crystal & symmetry & system & functional & remark & result \\
\hline
Sn2Te5 & C2/m, no. 12 & - & r2SCAN+rVV10 & - & stiffness matrix element C11 39.1 GPa; stiffness matrix element C12 9.8 GPa; stiffness matrix element C13 12.4 GPa; stiffness matrix element C22 55.0 GPa; stiffness matrix element C23 13.9 GPa; stiffness matrix element C33 25.7 GPa \\
LiNaAg2Se2 & P-3m1, no. 164 & - & DFT-PBEsol & - & E_form -0.6 eV per atom \\
RbKSe5 & Cm, no. 8 & (010)-oriented surface, 21.0 Å film & DFT-r2SCAN & - & surface energy σ 0.3 J m-2 \\
La2PdCu3Sb4 & P-4m2, no. 115 & - & DFT-r2SCAN & - & calculated energy gap 0.0 eV \\
Ta2VO6 & P42/mnm & - & DFT-PBEsol & not the ground state & bulk elastic modulus 208 GPa \\
pyrite-type PdAs2 & - & - & DFT-r2SCAN & - & ε″ (interband, 3 eV) 26; ε″ (interband, 5 eV) 8.7 \\
Nb2W3Mo4 & P-3m1, no. 164 & - & r2SCAN+DMFT at 600 K with a fixed double counting, paramagnetic & - & gap in the paramagnetic DMFT spectral function 0.0 eV; DMFT mass enhancement 1/Z 1.05; Sommerfeld coefficient γ per formula unit from DMFT 8.9 mJ/(mol K²); largest unscreened (instantaneous) local moment along one axis within DMFT 1.71 μB; largest long-lived local moment of the paramagnet along a single axis from dynamical mean-field theory 0.03 μB \\
MnFe2Ni9 & Cmmm, no. 65 & - & DFT-PBEsol & - & E_form -0.1 eV per atom \\
Ni2Cu3Zn3 & Pmmm & - & DFT-r2SCAN & - & σ_abs/V for a small spherical nanoparticle in water at λ = 400–700 nm 18 μm²/μm³; σ_abs/V for a small spherical nanoparticle in water at λ = 700–1350 nm 5.6 μm²/μm³ \\
Zn2HfO4 & C2/m, no. 12 & - & SCAN+rVV10 & - & direction-averaged hole mass mh (harmonic mean) 1.293 m_0 \\
C9H18Cl2N6OS & P-1, no. 2 & - & r2SCAN+rVV10 & - & average Bader charge of C 0.49 e; average Bader charge of H 0.28 e; average Bader charge of O -1.26 e; average Bader charge of N -1.16 e; average Bader charge of S 0.23 e; average Bader charge of Cl -0.77 e \\
V2MoAl & Ama2, no. 40 & - & PET-MAD-S 1.6 (machine-learned potential) & - & average volume per atom 14 Å³ per atom \\
W6Si3C2N & P2, no. 3 & +1% biaxial strain in the (001) plane, other dimensions held & DFT-HSE06 & - & calculated energy gap 0.0 eV \\
YAuIn3 & I4mm & - & DFT-r2SCAN & - & number of electrons in occupied 5p states per In atom 2.3; indium 5p band centre (filled states only, Fermi level at zero) -3.60 eV \\
Li4NCl & R-3m & at 300 K & DFT-r2SCAN & - & κL along a 3.8 W/m·K; κL,b 3.8 W/m·K; lattice thermal conductivity along the c axis 2.8 W/m·K \\
NaF (100) (Fm-3m)/CsH (100) (Fm-3m) stack & - & - & r2SCAN+rVV10 & - & work of separation 0.271 J m-2; shortest film–substrate distance 2.55 Å; interface dipole potential 0.595 eV \\